Calculated properties

1. Li8SnO6 in #148: DFT-PBEsol wavenumber of the lowest-lying optical phonon at the Brillouin zone centre (negative if imaginary) 194.1 cm-1, average κL at room temperature 4.999 W/m·K, lattice thermal conductivity κ⊥ (normal to c) at room temperature 4.740 W/m·K, κph ∥ c at room temperature 5.516 W/m·K, mean κ_lat of the monoisotopic crystal at room temperature 5.031 W/m·K